Calculations on trigonal TlV(SO4)2 (No. 147) with r2SCAN+U shifted to the HSE06 gap yield an onset of direct absorption at 1 per μm of 3.47 eV, a computed onset above band gap of 0.19 eV, an onset of direct absorption at 10 per μm of 5.06 eV, a direct absorption at 589 nm of 0.00 per μm and an efficiency of an ideal solar cell 0.5 μm thick by direct absorption of 0.9 %.
With r2SCAN shifted to the HSE06 gap, we obtain for La2TmInO6 (P21/c) (remark: 4f levels left out) an onset of direct absorption at 1 per μm of 5.98 eV, a computed onset above band gap of 0.33 eV, an onset of direct absorption at 10 per μm of 6.24 eV, a direct absorption at 589 nm of 0.00 per μm and an efficiency of an ideal solar cell 0.5 μm thick by direct absorption of 0.0 %.
With r2SCAN+U shifted to the HSE06 gap, we obtain for tetragonal ZnFe2F6 (No. 136) an onset of direct absorption at 1 per μm of 5.95 eV, a computed onset above band gap of 2.71 eV, an onset of direct absorption at 10 per μm of 6.89 eV, a direct absorption at 589 nm of 0.00 per μm and an efficiency of an ideal solar cell 0.5 μm thick by direct absorption of 0.0 %.
With r2SCAN+rVV10 shifted to the HSE06 gap, we obtain for monoclinic TbBr2Cl (No. 12) (remark: 4f levels left out) an onset of direct absorption at 1 per μm of 5.30 eV, a computed onset above band gap of 0.29 eV, an onset of direct absorption at 10 per μm of 5.54 eV, a direct absorption at 589 nm of 0.00 per μm and an efficiency of an ideal solar cell 0.5 μm thick by direct absorption of 0.0 %.